Calculated properties

Crystal	Space group	Case	Functional	Remark	Result	measured
Sr2PdAu3Bi4	P-4m2	-	r2SCAN+rVV10	-	Sr 4d partial density of states at the Fermi level per eV per Sr atom 0.24; Pd 4d partial density of states at the Fermi level per eV per Pd atom 0.29; Au 5d partial density of states at the Fermi level per eV per Au atom 0.084; Bi 6s partial density of states at the Fermi level per eV per Bi atom 0.018; Bi 6p partial density of states at the Fermi level per eV per Bi atom 0.42	-
La2Pd4Pt2Si	I4/mmm	-	r²SCAN	-	⟨q$_{Bader}$⟩(La) 1.66 e; ⟨q$_{Bader}$⟩(Pd) -0.55 e; ⟨q$_{Bader}$⟩(Pt) -1.11 e; ⟨q$_{Bader}$⟩(Si) 1.13 e	-
Sc4GeSeS2	P2/m	-	r²SCAN	-	bulk elastic modulus 91 GPa	-
Hf1 Pd6 V1	P4/mmm, no. 123	-	r²SCAN	-	average Bader volume of Hf 12.3 Å^3; average Bader volume of V 10.5 Å^3; average Bader volume of Pd 16.5 Å^3	-
Sm1 Sn1 Zn1	P6$_{3}$/mmc, no. 194	-	r²SCAN	-	V$_{zz}$(Zn) 1.70 ×10²¹ V/m²; EFG asymmetry (Zn) 0.00; Zn NQCC (absolute value) 5.02 MHz; highest Zn NQR frequency 1.51 MHz; V$_{zz}$(Sn) -4.74 ×10²¹ V/m²; EFG asymmetry (Sn) 0.00	-
M-terbium tantalate	-	point defect H_{i}, in the growth limit that most favours this defect	r2SCAN with HSE06 band edges	-	formation energy with the Fermi level at midgap 0.86 eV	-
Au2 K1 Na1 Se2	Amm2, no. 38	-	r2SCAN+D3(BJ)	-	volume 26.4 Å³ per atom	-
O3 Se1 Sr1	P2$_{1}$/m, no. 11	oxygen vacancy, Wyckoff 2e, fractional coordinates (0.83, 0.25, 0.89), defect formation energy minimized over allowed chemical potentials	r2SCAN with HSE06 band edges	further charges may be stable	formation energy with the Fermi level at midgap 1.05 eV	-
C$_{13}$H$_{13}$N$_{3}$OS	P2$_{1}$, no. 4	-	HSE	-	computed E$_{gap}$ 3.00 eV	-
Lu$_{5}$Si$_{3}$ contact on Si(111)	-	-	r2SCAN with HSE06 band edges	-	Schottky barrier height for electrons 0.18 eV; Schottky barrier height for holes 0.94 eV	-
Ba1 Na2 S4 Sn1	I-42m, no. 121	-	r2SCAN+rVV10	-	formation energy relative to the convex hull 13 meV per atom; atomisation energy per atom 3.94 eV per atom; calculated density 3.42 g/cm³; formation energy with SOC -1.403 eV per atom	Ba1 Na2 S4 Sn1 (tetragonal, I-42d): density = 3.498 g/cm³ (single crystal, calculated from X-ray cell)
Al(110)/monolayer Sb$_{2}$Te$_{3}$ contact	-	-	r2SCAN+rVV10	-	work of adhesion W$_{adh}$ for rigid separation 0.748 J m⁻²; interfacial separation d$_{int}$ 2.52 Å; work function Φ of the contact 4.11 eV	-